First-principles data

DFT (r2SCAN) gives Al4TiO8 (C2/m) a Vzz(Ti) of -4.67 ×10²¹ V/m², a ηQ(Ti) of 0.28, a size of the Ti NMR quadrupolar coupling CQ of 27.9 MHz and a max. NQR freq. (Ti) of 5.93 MHz.
DFT (r2SCAN) predicts that ZrAgZnSn (Pmmm) has a Vzz(Zn) of 4.41 ×10²¹ V/m², a ηQ(Zn) of 0.71, a size of the Zn NMR quadrupolar coupling CQ of 13.0 MHz, a max. NQR freq. (Zn) of 3.61 MHz, a Vzz(Sn) of 23.4 ×10²¹ V/m² and a ηQ(Sn) of 0.15.